Computed values

LiAlSiO4 (Imma) | r2SCAN | unit-cell volume: 240.0 Å³ | number of formula units Z: 4
Sr2HgF8 (Immm) | r2SCAN | conventional cell volume (Z = 2): 292.4 Å³ | volume per atom: 13.29 Å³
TiAgAl (P3m1) | PBE | unit-cell volume: 50.81 Å³ | number of formula units Z: 1
Sr2H3NO6 (P-62m) | PW91 | unit cell volume: 138.0 Å³ | number of formula units Z: 1
AgSbTe (C2/c) | r2SCAN (remark: doubtful: two programs disagree under PBEsol) | volume of the conventional unit cell (24 atoms): 708.6 Å³
Zr5C2N3 (R-3m) | PBE | volume of the unit cell (hexagonal axes): 375.3 Å³ | number of atoms in the cell: 30 | volume per atom: 12.51 Å³
MgPdF6 (R-3) | r2SCAN | volume of the conventional unit cell (hexagonal axes, 24 atoms): 287.8 Å³
TaMoTe4 (Pmn21) | r2SCAN+D4 | unit cell volume: 629.3 Å³ | number of atoms in the cell: 24 | volume per atom: 26.22 Å³
Sr2Nb2O5N (P4/nbm) | r2SCAN | unit cell volume: 260.8 Å³ | number of atoms in the cell: 20 | volume per atom: 13.04 Å³
VRe3 (Pm-3n) | PBE | volume of the conventional unit cell (8 atoms): 118.0 Å³
BaFeRhP2 (I-4m2) | PBEsol | unit cell volume: 182.9 Å³ | number of atoms in the cell: 10
W2Si3 (I4/mmm) | r2SCAN | cell volume: 136.5 Å³ | number of formula units Z: 2
Ni3P2Cl2 (C2/m) | PBE | unit cell volume: 214.9 Å³ | number of formula units Z: 2
NiAsSe (Pmn21) | r2SCAN+rVV10 | unit-cell volume: 101.5 Å³ | number of formula units Z: 2 | volume per atom: 16.91 Å³
HfSn4S4Se6 (P3m1) | optPBE-vdW | unit-cell volume (15 atoms): 392.3 Å³
EuTi4Fe8 (I4/mmm) | PBE+U | cell volume V (26 atoms): 366.3 Å³ | volume per atom: 14.09 Å³
rock-salt cerium(III) nitride | PBE | conventional cell volume (Z = 4): 129.0 Å³
CuNi2O4 (Fd-3m) | PBEsol | volume of the conventional unit cell: 527.7 Å³ | number of formula units Z: 8
TaNbCo6 (Pmm2) | HSE06 | volume of the unit cell: 103.6 Å³ | number of atoms in the cell: 8
GaGe2Bi (I-42d) | PBEsol | volume of the conventional unit cell: 436.5 Å³ | number of atoms in the cell: 16
Al3SiCP2N (Pm) | MACE-MPA-0 (machine-learned potential) | unit cell volume (Z = 1): 117.8 Å³
Mo3Si5Ge (C2) | r2SCAN+SOC | unit cell volume (18 atoms): 244.5 Å³
KCu2S3 (P21/c) | HSEsol | conventional cell volume (24 atoms): 541.2 Å³
Rb3Mn2Br7 (I4/mmm) | r2SCAN+rVV10 (remark: not the ground state) | unit cell volume: 768.2 Å³ | number of atoms in the cell: 24